First-principles data

crystal	symmetry	theory	ρλ product along the least favorable axis [×10⁻¹⁶ Ω m²]
CaNiAl₄	No. 51	r2SCAN meta-GGA	30.6